First-principles data

Q: What does AFQMC on cohesion (against r²SCAN) give for YScO<sub>3</sub> (yttrium scandate) (R3c)?
A: The AFQMC correction to E<sub>coh</sub> is 0.00 eV per atom.